DFT results

PBEsol on HSE06 bands + spin-orbit coupling predicts that electron carriers in hexagonal mercury(II) oxide has a conductivity mass at 300 K (a) of 2.2 m_e and a conductivity mass at 300 K (c) of 0.56 m_e.
PBEsol on HSE06 bands + spin-orbit coupling gives holes in 2H-SiC (P63mc) a conductivity mass at 300 K (a) of 1.1 m_e and a conductivity mass at 300 K (c) of 1.4 m_e.